Simulation summary

At the r2SCAN+rVV10 level, 1T-NbSe2 in P-3m1 shows a Nb 4d projected DOS at the Fermi level (states/eV per Nb atom) of 1.26 and a Se 4p projected DOS at the Fermi level (states/eV per Se atom) of 0.23.
At the DFT-r2SCAN level, InGa3Al in No. 12 shows an In 5s projected DOS at the Fermi level (states/eV per In atom) of 0.10, an In 5p projected DOS at the Fermi level (states/eV per In atom) of 0.26, a Ga 4s projected DOS at the Fermi level (states/eV per Ga atom) of 0.087, a Ga 4p projected DOS at the Fermi level (states/eV per Ga atom) of 0.21 and an Al 3p projected DOS at the Fermi level (states/eV per Al atom) of 0.20.
At the DFT-r2SCAN level, PdAgAu2 in P4/mmm shows a Pd 4d projected DOS at the Fermi level (states/eV per Pd atom) of 0.22, an Ag 4d projected DOS at the Fermi level (states/eV per Ag atom) of 0.057 and an Au 5d projected DOS at the Fermi level (states/eV per Au atom) of 0.10.
At the DFT-r2SCAN level, ZrTiSi2 in No. 11 shows a Zr 4d projected DOS at the Fermi level (states/eV per Zr atom) of 0.31, a Ti 3d projected DOS at the Fermi level (states/eV per Ti atom) of 0.49 and a Si 3p projected DOS at the Fermi level (states/eV per Si atom) of 0.053.
At the DFT-r2SCAN level, ZrNiSi in P21/m shows a Zr 4d projected DOS at the Fermi level (states/eV per Zr atom) of 0.48, a Ni 3d projected DOS at the Fermi level (states/eV per Ni atom) of 0.32 and a Si 3p projected DOS at the Fermi level (states/eV per Si atom) of 0.11.
According to DFT-r2SCAN, Mn3Be2Si4 in No. 15 has a Mn 3d projected DOS at the Fermi level (states/eV per Mn atom) of 0.38 and a Si 3p projected DOS at the Fermi level (states/eV per Si atom) of 0.016.
According to DFT-r2SCAN, Pd9PtBi2 in No. 123 has a Pd 4d projected DOS at the Fermi level (states/eV per Pd atom) of 0.56, a Pt 5d projected DOS at the Fermi level (states/eV per Pt atom) of 1.31, a Bi 6s projected DOS at the Fermi level (states/eV per Bi atom) of 0.067 and a Bi 6p projected DOS at the Fermi level (states/eV per Bi atom) of 0.26.
At the DFT-r2SCAN level, Ca2ZrRuO6 in No. 14 shows a Ca 3d projected DOS at the Fermi level (states/eV per Ca atom) of 0.008, a Zr 4d projected DOS at the Fermi level (states/eV per Zr atom) of 0.036, a Ru 4d projected DOS at the Fermi level (states/eV per Ru atom) of 0.67 and an O 2p projected DOS at the Fermi level (states/eV per O atom) of 0.047.
At the DFT-r2SCAN level, RuPd3In4 in No. 123 shows a Ru 4d projected DOS at the Fermi level (states/eV per Ru atom) of 0.56, a Pd 4d projected DOS at the Fermi level (states/eV per Pd atom) of 0.19, an In 5s projected DOS at the Fermi level (states/eV per In atom) of 0.043 and an In 5p projected DOS at the Fermi level (states/eV per In atom) of 0.23.
At the DFT-r2SCAN level, YCo5Ga7 in No. 44 shows an Y 4d projected DOS at the Fermi level (states/eV per Y atom) of 0.39, a Co 3d projected DOS at the Fermi level (states/eV per Co atom) of 0.75, a Ga 4s projected DOS at the Fermi level (states/eV per Ga atom) of 0.032 and a Ga 4p projected DOS at the Fermi level (states/eV per Ga atom) of 0.17.
According to DFT-r2SCAN, iron monoaluminide in No. 11 has a Fe 3d projected DOS at the Fermi level (states/eV per Fe atom) of 0.79 and an Al 3p projected DOS at the Fermi level (states/eV per Al atom) of 0.19.
According to DFT-r2SCAN, Ba8In2Ge in No. 12 has a Ba 5d projected DOS at the Fermi level (states/eV per Ba atom) of 0.32, an In 5s projected DOS at the Fermi level (states/eV per In atom) of 0.018, an In 5p projected DOS at the Fermi level (states/eV per In atom) of 0.34, a Ge 4s projected DOS at the Fermi level (states/eV per Ge atom) of 0.014 and a Ge 4p projected DOS at the Fermi level (states/eV per Ge atom) of 0.17.
At the DFT-r2SCAN level, Nb2BP in No. 194 shows a Nb 4d projected DOS at the Fermi level (states/eV per Nb atom) of 0.42, a B 2p projected DOS at the Fermi level (states/eV per B atom) of 0.092 and a P 3p projected DOS at the Fermi level (states/eV per P atom) of 0.11.
At the DFT-r2SCAN level, Sc2AsTe in R3m shows a Sc 3d projected DOS at the Fermi level (states/eV per Sc atom) of 1.01, an As 4s projected DOS at the Fermi level (states/eV per As atom) of 0.003, an As 4p projected DOS at the Fermi level (states/eV per As atom) of 0.042, a Te 5s projected DOS at the Fermi level (states/eV per Te atom) of 0.003 and a Te 5p projected DOS at the Fermi level (states/eV per Te atom) of 0.044.
According to r2SCAN+rVV10, AgInTiTe3 in No. 11 has an Ag 4d projected DOS at the Fermi level (states/eV per Ag atom) of 0.005, an In 5s projected DOS at the Fermi level (states/eV per In atom) of 0.017, an In 5p projected DOS at the Fermi level (states/eV per In atom) of 0.016, a Ti 3d projected DOS at the Fermi level (states/eV per Ti atom) of 0.43, a Te 5s projected DOS at the Fermi level (states/eV per Te atom) of 0.002 and a Te 5p projected DOS at the Fermi level (states/eV per Te atom) of 0.027.
According to DFT-r2SCAN, Mg11Pd4In9 in No. 65 has a Pd 4d projected DOS at the Fermi level (states/eV per Pd atom) of 0.11, an In 5s projected DOS at the Fermi level (states/eV per In atom) of 0.098 and an In 5p projected DOS at the Fermi level (states/eV per In atom) of 0.43.
At the DFT-r2SCAN level, Sc2MgPt9 in No. 123 shows a Sc 3d projected DOS at the Fermi level (states/eV per Sc atom) of 0.27 and a Pt 5d projected DOS at the Fermi level (states/eV per Pt atom) of 0.82.
According to DFT-r2SCAN, Y2ScRh4Ge3 in No. 115 has an Y 4d projected DOS at the Fermi level (states/eV per Y atom) of 0.63, a Sc 3d projected DOS at the Fermi level (states/eV per Sc atom) of 0.60, a Rh 4d projected DOS at the Fermi level (states/eV per Rh atom) of 0.36, a Ge 4s projected DOS at the Fermi level (states/eV per Ge atom) of 0.035 and a Ge 4p projected DOS at the Fermi level (states/eV per Ge atom) of 0.38.
According to DFT-r2SCAN, ScPdZn3 in No. 221 has a Sc 3d projected DOS at the Fermi level (states/eV per Sc atom) of 1.46, a Pd 4d projected DOS at the Fermi level (states/eV per Pd atom) of 0.15 and a Zn 3d projected DOS at the Fermi level (states/eV per Zn atom) of 0.012.
At the DFT-r2SCAN level, V5As in Cmmm shows a V 3d projected DOS at the Fermi level (states/eV per V atom) of 0.59, an As 4s projected DOS at the Fermi level (states/eV per As atom) of 0.013 and an As 4p projected DOS at the Fermi level (states/eV per As atom) of 0.040.
According to DFT-r2SCAN, Y3Pd12Cu in No. 123 has an Y 4d projected DOS at the Fermi level (states/eV per Y atom) of 0.43, a Pd 4d projected DOS at the Fermi level (states/eV per Pd atom) of 0.61 and a Cu 3d projected DOS at the Fermi level (states/eV per Cu atom) of 0.40.
According to DFT-r2SCAN, Sc3HfZr2 in No. 59 has a Sc 3d projected DOS at the Fermi level (states/eV per Sc atom) of 1.08, a Hf 5d projected DOS at the Fermi level (states/eV per Hf atom) of 0.94 and a Zr 4d projected DOS at the Fermi level (states/eV per Zr atom) of 0.94.
According to DFT-r2SCAN, Ti2Pd4Pt in No. 12 has a Ti 3d projected DOS at the Fermi level (states/eV per Ti atom) of 0.74, a Pd 4d projected DOS at the Fermi level (states/eV per Pd atom) of 0.14 and a Pt 5d projected DOS at the Fermi level (states/eV per Pt atom) of 0.22.
According to DFT-r2SCAN, NiPdTe3 in No. 36 has a Ni 3d projected DOS at the Fermi level (states/eV per Ni atom) of 0.65, a Pd 4d projected DOS at the Fermi level (states/eV per Pd atom) of 0.32, a Te 5s projected DOS at the Fermi level (states/eV per Te atom) of 0.034 and a Te 5p projected DOS at the Fermi level (states/eV per Te atom) of 0.47.